HfAl4C4 (space group R-3m)
functional: DFT (r2SCAN)
net moment per formula unit: 0.00 μB

Ba2PbBrF5 (space group P4mm, no. 99)
functional: r²SCAN+rVV10
magnetic moment: 0.00 μB/formula unit

CsKI2 (space group R-3m, no. 166)
functional: r²SCAN+rVV10
net moment per formula unit: 0.00 μB

GdY2Zn3 (space group P-3m1, no. 164)
functional: DFT (r2SCAN)
total magnetization per formula unit: 8.17 μ_B

Ba2YO3 (space group I4mm, no. 107)
functional: r²SCAN+rVV10
remark: the magnetic order is undecided
total spin moment per formula unit: 0.99 μB

Nb3In6Si (space group P4bm, no. 100)
functional: DFT (r2SCAN)
remark: the magnetic order is undecided
total magnetic moment: 0.3 μB per formula unit

Co2MnSe6 (space group C2/m, no. 12)
functional: r²SCAN+rVV10
magnetic moment per formula unit: 0.00 μB

Sc3Ru4Sn (space group Im-3m, no. 229)
functional: SCAN
magnetic moment: 0.00 μB per formula unit

cubic LaFeO3 (space group Pm-3m)
functional: HSEsol
remark: another spin order may be lower
magnetic moment: 5.00 μB/formula unit

Mn3Fe3PdNi (space group C2/m, no. 12)
functional: DFT (r2SCAN)
remark: another spin order may be lower
total spin moment: 19.64 μB per formula unit

CoPd2ZrO6 (space group Cm, no. 8)
functional: r²SCAN+U
total magnetic moment per formula unit: 0.00 μB

Ga3Ir4As3Se6 (space group R-3, no. 148)
functional: r²SCAN+rVV10
net magnetic moment: 0.00 μB per formula unit

Na2S2 (space group Cmce, no. 64)
functional: DFT (r2SCAN)
total magnetic moment: 0.00 μB/formula unit

MnTe (space group Fm-3m, no. 225)
functional: hybrid DFT (HSE06)
remark: not the ground state; doubtful: the k-mesh, or the interpolation on it, may be too coarse
total spin moment: 4.96 μB per formula unit

TiWRe2 (space group R-3m, no. 166)
functional: DFT (r2SCAN)
total magnetization per formula unit: 0.00 μ_B

Mg2CdSb2 (space group P3m1)
functional: DFT (r2SCAN)
total magnetic moment: 0.00 μB per formula unit

Fe3AlGe2 (space group P6/mmm, no. 191)
functional: DFT (r2SCAN)
remark: other calculations of this phase find no net moment
magnetic moment: 5.93 μB per formula unit

EuTaCrB6 (space group Imm2, no. 44)
functional: DFT (r2SCAN)
remark: the magnetic order is undecided
magnetic moment: 0.00 μB/formula unit

Ca3Ni4As4 (space group P-6m2, no. 187)
functional: DFT (r2SCAN)
total magnetization per formula unit: 0.00 μ_B

HfMoGa6 (space group P4/mmm)
functional: DFT (r2SCAN)
net moment: 0.29 μB/formula unit

CaCu4Au (space group Cmmm, no. 65)
functional: DFT (r2SCAN)
net moment per formula unit: 0.00 μB

RbNa2NiO2 (space group I4/mmm, no. 139)
functional: DFT (r2SCAN)
magnetic moment: 1.00 μB per formula unit

CaThF6 (space group Cmmm, no. 65)
functional: DFT (r2SCAN)
total magnetic moment per formula unit: 0.00 μB

ZnFe2S4 (space group Fd-3m, no. 227)
functional: RPBE
remark: another spin order may be lower
total spin moment per formula unit: 2.00 μB